Cs5AuAsP (R3m)
functional: HSE06
unit-cell volume (hexagonal axes, 24 atoms): 953.3 Å³

Zr<sub>6</sub>Fe<sub>7</sub>In<sub>16</sub> (I4/mmm, no. 139)
functional: PBE
unit-cell volume (58 atoms): 1154 Å³

TaPt<sub>9</sub>In<sub>2</sub> (P4/mmm, no. 123)
functional: r²SCAN
unit-cell volume (Z = 1): 191.9 Å³

Ge<sub>2</sub>SSe (P4/nmm, no. 129)
functional: LDA
unit-cell volume: 158.5 Å³
number of formula units Z: 2

ScSnSbS<sub>5</sub> (P2<sub>1</sub>/m, no. 11)
functional: HSE06+D3
unit-cell volume: 358.6 Å³
number of atoms in the cell: 16
volume per atom: 22.41 Å³

AgAl<sub>5</sub>S<sub>8</sub> (P4<sub>3</sub>32, no. 212)
functional: r2SCAN+rVV10
unit-cell volume: 1025 Å³
number of atoms in the cell: 56

copper (Fm-3m, no. 225)
functional: PBEsol
unit-cell volume (4 atoms): 44.89 Å³

In<sub>3</sub>AlP<sub>3</sub>Sb (R3m, no. 160)
functional: SG4
unit-cell volume (hexagonal axes): 623.0 Å³
number of formula units Z: 3